Cu2CdSiSe3S (space group Cm)
functional: r²SCAN
electronic part of the relative permittivity (ε_el): 7.99
vibrational part of the static dielectric constant: 2.75
refractive index n: 2.83
n_max − n_min: 0.066
below-bandgap Fresnel reflectance: 0.228
clamped-ion polarisability: 28.7 Å³ per formula unit